First-principles data

r2SCAN meta-GGA gives the (103) face of SrCu2As2 (space group I4/mmm, no. 139) (outermost layer Cu, subsurface As) a workfunction of 3.76 eV.
DFT-LDA predicts that the (001) face of La3Au2Si4 (space group C2/m, no. 12) (film thickness 8.3 Å) has a workfunction of 4.11 eV.
r2SCAN meta-GGA predicts that the (10-11) face of Li13Sn5 (space group P-3m1, no. 164) (outermost layer Sn, subsurface Li, Li, Li, Li, Sn, Li, Li and Sn) has a workfunction of 3.28 eV.
GGA-PBEsol gives the (11-20) face of Nb2IrAl3 (space group P63/mmc, no. 194) a workfunction of 4.00 eV.
r²SCAN+rVV10 gives the (021) surface of ThTe2S (space group Cmcm) a workfunction of 5.31 eV.
vdW-DF-cx predicts that the (110) surface of W3Cr (space group Fm-3m) (4.4 Å film) has a workfunction of 4.44 eV.
r2SCAN meta-GGA predicts that the (011) face of NiSi2P3 (space group Imm2, no. 44) (outermost layer Ni, subsurface P) has a workfunction of 5.14 eV.
vdW-DF2 gives the (101) face of Ti2Rh4Ni2B (space group I4/mmm, no. 139) (film thickness 17.7 Å) a workfunction of 5.49 eV.
r²SCAN+rVV10 gives the (0001) face of Nb5S8 (space group P312, no. 149) a workfunction of 6.18 eV.
r2SCAN meta-GGA predicts that the (100) surface of Ta3P (space group P42/n) (ending in TaP over Ta) has a workfunction of 3.76 eV.
MS-PBEl gives the (100) surface of Ba2CuO3 (space group Immm) (5.6 Å film) a workfunction of 2.81 eV.
r2SCAN meta-GGA predicts that the (010) face of Mn2CoSn3 (space group Cmmm, no. 65) (outermost layer CoSn, subsurface Sn) has a workfunction of 4.41 eV.